formula  space group  system  method  result
InSb₃S₆  Cmc2₁, No. 36  two-dimensional crystal, 2L  rVV10  cleaving energy 0.5 J m-2
MnLaN₂  Pmmn, No. 59  -  r2SCAN  crystallographic density Dx 6.86 g/cm^3; energy above the lowest-energy combination of other phases -43 meV/atom; cohesive energy 5.33 eV per atom